Computed values

AlTa3C [Cmcm] was studied in HSE03, where its unit-cell volume equals 294.8 Å³ and its number of atoms in the cell equals 20. Within LDA, KTlS3 [Cmc21] is found to have a unit-cell volume of 473.4 Å³ and a number of formula units Z of 4.